Simulation summary

At the r2SCAN+rVV10 level, amorphous Ag19Se81 (remark: a learned potential made the glass) shows a cv (harmonic, 100 K) of 0.226 J/(g K), a cv (harmonic, 150 K) of 0.258 J/(g K), a cv (harmonic, 200 K) of 0.273 J/(g K), a cv (harmonic, 250 K) of 0.280 J/(g K), a cv (harmonic, 300 K) of 0.285 J/(g K) and a cv (harmonic, 400 K) of 0.289 J/(g K).
At the r2SCAN+rVV10 level, C₁₂H₁₄Cl₂N₂Pd (P-1) shows a formation energy relative to the convex hull of 187 meV/atom, an atomisation energy per atom of 4.72 eV/atom and a ρ_calc of 1.93 g/cm³.